monoclinic HfO$_2$ (P2$_1$/c), Sr–Sr complex ($\mathrm{Sr_{Hf}}$–$\mathrm{Sr_{Hf}}$); HSE06 hybrid DFT; binding energy of the complex (positive = bound) for Fermi energy at mid-gap -0.69 eV; binding energy of the complex (positive = bound) for Fermi energy at the conduction band edge -0.69 eV
α-Al$_2$O$_3$, Cu–Mg complex ($\mathrm{Cu_{i}}$–$\mathrm{Mg_{Al}}$); HSE06 hybrid DFT (remark: Mg_Al–Cu_i(+2) can rearrange into a lower defect; Mg_Al–Cu_i can rearrange into a lower defect); binding energy of the complex (positive = bound) for Fermi energy at the valence band edge 0.61 eV
monoclinic O$_2$Zr (P2$_1$/c), Y–C complex ($\mathrm{Y_{Zr}}$–$\mathrm{C_{O}}$); PBE0 (remark: C_O–Y_Zr(+5) may not be converged; C_O(+6) may not be converged); binding energy of the complex (positive = bound) for $\mathrm{C_{O}}^{6+}$ + $\mathrm{Y_{Zr}}^{-}$ → ($\mathrm{C_{O}}$-$\mathrm{Y_{Zr}}$)$^{5+}$ 1.43 eV